First-principles data

formula, theory, barrier height for holes going from LaSeF to ZrO2 [eV], barrier height for electrons going from ZrO2 to LaSeF [eV]
lanthanum fluoride selenide (0001)/cubic zirconia(111) interface, r2SCAN+rVV10 with HSE06 band edges, 2.90, 0.36